## monoclinic MgGaAlSe2Te2 [C2]
DFT-LDA results
unit cell volume (14 atoms): 381.8 Å³